Within HSE, CdLi2O12P4 (space group Pnma, #62) is found to have a calculated Eg of 6.73 eV.
AlGaO5Pt (space group Cc, #9) was studied in r²SCAN, where its calculated Eg equals 2.20 eV.
Within HSE, Ba3O12Pu4 (space group Im-3, #204) is found to have a calculated Eg of 2.42 eV.
H8PbSr2 (space group C2/m, #12) was studied in evGW0@r2SCAN, where its calculated Eg equals 2.95 eV.
Within HSE, BeCeGeH (space group P4/nmm, #129) is found to have a calculated Eg of 0.00 eV.
chalcopyrite copper indium sulfide (space group I-42d, #122) was studied in GGA-PBEsol, where its calculated Eg equals 0.00 eV. As measured, it has a band gap of 1.5 eV (chalcopyrite).
Within HSE, Ag2CdGeTe4 (space group I-42m, #121) (in the Ag2CdSiTe4 lattice) is found to have a calculated Eg of 0.57 eV.
Within rev-vdW-DF2, NbTi2Zn3 (space group P4/mmm, #123) is found to have a calculated Eg of 0.00 eV.
Within r2SCAN+rVV10, SSc2Te2 (space group C2/c, #15) is found to have a calculated Eg of 0.28 eV.
Within HSEsol, Ge7Pb (space group I-42m, #121) is found to have a calculated Eg of 0.00 eV.
Na4PuO5 (space group I4/m) was studied in r²SCAN, where its calculated Eg equals 1.05 eV.
Within HSE, Ge6Y4Zn5 (space group Cmc21, #36) is found to have a calculated Eg of 0.00 eV.
Within r²SCAN, ordered In0.6Ga0.4As0.2Sb0.8 (010) (space group Cm, #8) (film 8.9 angstroms in thickness) is found to have a calculated Eg of 0.99 eV.
Rh4ZnAl3 (space group I4/mmm) was studied in r²SCAN, where its calculated Eg equals 0.00 eV.
Ir6LiAl5 (space group Cmmm) (+1.5% uniaxial strain along [001], other dimensions held) was studied in MS-PBEl, where its calculated Eg equals 0.00 eV.
In6Mg5Sr (010) (space group Cmmm, #65) (film 21.2 angstroms in thickness) was studied in vdW-DF3-opt2, where its calculated Eg equals 0.00 eV.